First-principles data

When Er₂SnI₂ in R3̄m, No. 166 is calculated with r²SCAN+rVV10, the enthalpy of formation is -1.26 eV/atom.

We ran r²SCAN+U+rVV10 on CuNpCl5 in C2/c and found that its enthalpy of formation is -1.67 eV/atom.

We ran PBEsol on Ca₂C in Fm3̄m, No. 225 and found that its enthalpy of formation is 0.30 eV/atom.

We ran HSE06 on Ag₂CdSiS₃Te in Cm, No. 8 and found that its enthalpy of formation is -0.46 eV/atom.

When Mg₆S₅ in C2/m, No. 12 is calculated with revTPSS (remark: doubtful: it includes the strain energy of another functional's geometry), the enthalpy of formation is -1.30 eV/atom.

When ordered Hf₀.₈Zr₀.₂S₀.₂Se₁.₈ in P3m1, No. 156 is calculated with vdW-DF2 (remark: doubtful: it includes the strain energy of another functional's geometry), the enthalpy of formation is -1.38 eV/atom.

When Ba₂Pd₃AuSb₄ in P4̄m2, No. 115 is calculated with r²SCAN+rVV10, the enthalpy of formation is -0.83 eV/atom.

When Hf2CS MAX phase in P63/mmc is calculated with HSE06 (remark: doubtful: it includes the strain energy of another functional's geometry), the enthalpy of formation is -1.47 eV/atom.

When In₅BiSe in P2₁/m, No. 11 is calculated with r²SCAN+rVV10, the enthalpy of formation is -0.15 eV/atom.

We ran r2SCAN on MgFeIr in Imma and found that its enthalpy of formation is -0.24 eV/atom.

We ran PET-OMat-S (machine-learned potential) on Fe₄CoCu₃B₄ in Amm2, No. 38 and found that its enthalpy of formation is -0.09 eV/atom.

When V₃TeSe₅ in Cm, No. 8 is calculated with r²SCAN+D3(BJ) (remark: doubtful: a missing or small moment may come from starting with too little spin, or none), the enthalpy of formation is -0.74 eV/atom.

We ran LDA on chalcopyrite magnesium silicon phosphide and found that its enthalpy of formation is -0.43 eV/atom.

We ran r2SCAN on YMgZnAl in F4̄3m, No. 216 and found that its enthalpy of formation is -0.29 eV/atom.

When TiVN₂ in P3̄m1, No. 164 (3 + 3 superlattice) is calculated with PET-OMat-S (machine-learned potential), the enthalpy of formation is -1.40 eV/atom.

We ran r2SCAN on Ti₃NbCo₂ in P4/mmm, No. 123 and found that its enthalpy of formation is -0.24 eV/atom.

We ran r2SCAN on Tb₂Cu₃Ga₅ in P4̄m2, No. 115 and found that its enthalpy of formation is -0.52 eV/atom.

When ThRu₂P₂ in Pnma, No. 62 is calculated with r²SCAN+rVV10, the enthalpy of formation is -1.15 eV/atom.

When Hf₆RhAl₂ in P6̄2m, No. 189 is calculated with r2SCAN, the enthalpy of formation is -0.45 eV/atom.

We ran SevenNet-0 (machine-learned potential) on MnCu₂Ge in Cmcm, No. 63 and found that its enthalpy of formation is 0.01 eV/atom.

When ScCr2Zn in P4/nmm is calculated with r2SCAN, the enthalpy of formation is -0.14 eV/atom.

We ran LDA on KLiSnS₂ in C2/m, No. 12 (remark: doubtful: it includes the strain energy of another functional's geometry) and found that its enthalpy of formation is -1.01 eV/atom.

When Cs3PrAc2Te6 in C2/m is calculated with r²SCAN+rVV10, the enthalpy of formation is -1.75 eV/atom.

When La2MnGaO6 in R-3 is calculated with r²SCAN+rVV10 (remark: doubtful: it includes the strain energy of another functional's geometry), the enthalpy of formation is -3.03 eV/atom.